Sn2Si3C4Ge in P3m1, -0.5% uniaxial strain along [11-20] | PET-MAD-S 1.6 (machine-learned potential) | V/N: 14.4 Å^3/atom